Simulation summary

GGA-PBEsol gives tetragonal AlMoTi₃W (I4/mmm, No. 139) a cell volume (24 atoms) of 376.1 Å³ and a volume per atom of 15.67 Å³.

MACE-MPA-0 (machine-learned potential) gives ZnTe (F-43m) a unit cell volume (Z = 4) of 238.9 Å³ and a volume per atom of 29.86 Å³.

MACE-MPA-0 (machine-learned potential) gives Hf4VCrN4 (Cm) a unit cell volume of 251.3 Å³ and a number of formula units Z of 2.

PBE+D3(BJ) gives monoclinic F₈SbV (C2/m, No. 12) a cell volume (Z = 2) of 272.7 Å³.

r²SCAN predicts that monoclinic O₅Sc₂Sr₂ (C2/m, No. 12) has a unit cell volume of 265.3 Å³, a number of atoms in the cell of 18 and a volume per atom of 14.74 Å³.

HSE predicts that hexagonal BiCHf₂ (P6₃/mmc, No. 194) has a unit-cell volume of 144.5 Å³ and a number of formula units Z of 2.

r²SCAN gives orthorhombic CdO₅Ti₂ (Cmcm, No. 63) a cell volume of 465.9 Å³ and a number of atoms in the cell of 32.

GGA-PBE gives InS₂Tl-III (P6₃/mmc, No. 194) a conventional cell volume of 198.6 Å³, a number of atoms in the cell of 8 and a volume per atom of 24.82 Å³.

r²SCAN predicts that triclinic La₇LuO₂₈Si₈ (P1, No. 1) has a unit cell volume of 595.7 Å³ and a number of atoms in the cell of 44.

r²SCAN gives trigonal Ge₂LaLiMg₂ (P-3m1, No. 164) a cell volume V of 129.2 Å³ and a number of formula units Z of 1.

r²SCAN+rVV10 predicts that rhombohedral Bi₃LaTe₆ (R3m, No. 160) has a unit-cell volume (hexagonal axes) of 1083 Å³ and a number of formula units Z of 3.

PET-OMAD-S (machine-learned potential) predicts that orthorhombic ordered Si₀.₅Sn₀.₅O₂ (Cmmm, No. 65) has a unit cell volume (12 atoms) of 119.2 Å³.